First-principles data

When MgIn3Ga4 (space group C2/m) is calculated with DFT-r2SCAN, the states at the Fermi level is 0.40 per eV per atom.